wurtzite AlSb (space group P63mc), Mn on Al's site, in the growth that favours it most / r2SCAN+rVV10 with HSE06 band edges (remark: further charges may be stable) / formation energy in the -2 charge state with the Fermi level at the valence band maximum: 3.42 eV
WIr3/AlGaAs2(110) interface / r²SCAN / interfacial energy γ: 1.48 J/m2
BaPdTe (space group I41md), I on Te's site, in the growth that favours it most / r2SCAN+rVV10 with HSE06 band edges / formation energy in the +1 charge state with the Fermi level at the valence band maximum: 0.53 eV / formation energy in the 0 charge state with the Fermi level at the valence band maximum: 1.59 eV
NbReSe4, nanosheet / r²SCAN / electron affinity χ: 4.32 eV
MnPd3 (space group P63/mmc), neutral O interstitial, 24-atom cell, Mn-rich / GGA-PBEsol / formation energy: -0.28 eV
NaGdTiO4 (space group #129) / r²SCAN / largest sphere-integrated spin magnetisation: 6.84 μ_B
Hf2AlGe3 (space group #38) / r²SCAN (remark: metallic, and in good metals electrons carry most of the heat) / K/μ: 1.46 / longitudinal sound velocity: 4.96 km/s / S-wave velocity VS: 2.97 km/s / Debye sound velocity vD: 3.28 km/s / ΘD: 376 K / minimal lattice thermal conductivity (k_min): 0.89 W m⁻¹ K⁻¹
C8H12CuN4O6V2 (space group P21/c) / r2SCAN+rVV10 / monolayer total magnetic moment: 1 μB per formula unit / single-layer thickness (outermost atoms, center to center): 8.50 angstrom / interlayer distance in the bulk crystal: 7.12 angstrom / shortest distance between atoms in adjacent layers: 2.34 angstrom
FeVO3 (space group #148) / r2SCAN+U / calculated VBM–CBM gap: 0.57 eV
CaRhIrSn2 (space group #129) / r²SCAN / Drude plasma frequency: 3.48 eV / rms band velocity at the Fermi level: 4.86 ×10⁵ m/s / ρ0 × λ: 21.2 ×10⁻¹⁶ Ω m² / minimum plasma energy ħω_p: 2.19 eV / highest plasma frequency ωp in any direction: 3.98 eV / ρ0λ along the best axis: 16.3 ×10⁻¹⁶ Ω m²
Sc3Bi2Se (space group #12) / r²SCAN / unit-cell parameter a: 7.156 angstrom / cell parameter along the b axis: 12.42 angstrom / unit-cell parameter c: 4.091 angstrom / mass density: 7.031 g/cm3 / average distance from each atom to its closest neighbor: 2.866 angstrom / average distance from Se to its 6 nearest neighbors: 2.839 angstrom
Zr3Nb2N5 (space group C2/m), (110) surface, 12.0 Å film / HSE / density of states within about 0.2 eV of the Fermi energy: 0.256 states/eV per atom
Ca5(AsO4)3F(1 0 0) slab (space group #2), a half layer of Ca termination above 2 O, O and Ca3As3O4F, from the bulk band edges / HSE / surface ionization potential: 7.30 eV
TiVN2 (space group #166) / r²SCAN / shear modulus: 193 GPa / Young's modulus: 468 GPa
TbRu2P2 (space group I4/mmm) / r²SCAN (remark: 4f moments left out) / net magnetic moment μ: 0.00 μ_B/atom
non-crystalline Zr-Ti-Al (31 at.% Ti and 19 at.% Al, balance Zr) / r²SCAN (remark: a learned potential made the glass; not converged) / Seebeck coefficient at 300 K: 1.4 uV/K
Y(OH)2F (space group P21/m) / r²SCAN / F 2p orbital occupancy per atom: 5.6 / mean energy of the filled fluorine 2p states measured from the valence band edge: -3.02 eV
FeRh4Zn2Si (space group #123) / r²SCAN / Vzz(Fe): 1.27 ×10²¹ V/m² / asymmetry parameter of the electric field gradient at Fe: 0.00 / Vzz(Rh): 1.15 ×10²¹ V/m² / asymmetry parameter of the electric field gradient at Rh: 0.24 / Vzz(Si): 0.06 ×10²¹ V/m² / asymmetry parameter of the electric field gradient at Si: 0.00
Rh2SnAs (space group #31) / r²SCAN / interband part of Im ε(ω) at a photon energy of 3 eV: 16 / interband part of Im ε(ω) at a photon energy of 5 eV: 12
Ta3Zn2N (space group P4132) / r²SCAN / Drude plasma frequency: 1.83 eV / rms band velocity at the Fermi level: 3.42 ×10⁵ m/s / ρ0 × λ: 51.5 ×10⁻¹⁶ Ω m²
CsVCl14 (space group #5) / r2SCAN+rVV10 / V/N: 30.0 Å³ per atom
RuCoAg2Al6 (space group P3m1) / SG4 / density of states within about 0.2 eV of the Fermi energy: 0.341 states/eV per atom
Sr2Zn2In (space group Cmmm) / r²SCAN / partial DOS of Sr 4d states at EF per eV and Sr atom: 0.56 / partial DOS of Zn 3d states at EF per eV and Zn atom: 0.005 / partial DOS of In 5s states at EF per eV and In atom: 0.036 / partial DOS of In 5p states at EF per eV and In atom: 0.64
TaB (space group Cmcm) / r²SCAN / electrical resistivity at 300 K: 9.0 uOhm cm [observed: resistivity 100 μΩ cm (orthorhombic, 298 K)]